1. V2Ni2SrO8 (I41cd, no. 110), at 300 K: r²SCAN+U frequency below which heat is carried in 100 nm grains (50%) 57 cm-1, frequency below which heat is carried in 100 nm grains (90%) 244 cm-1